compound; symmetry; theory; result
In4Ga4SSe7; Pm; CHGNet 0.3.0+D3(BJ) (machine-learned potential); "unit-cell volume (16 atoms) 411.6 Å³; volume per atom 25.72 Å³"
ZrV₂H₆; I4₁md, no. 109; r2SCAN; unit-cell volume (36 atoms) 249.8 Å³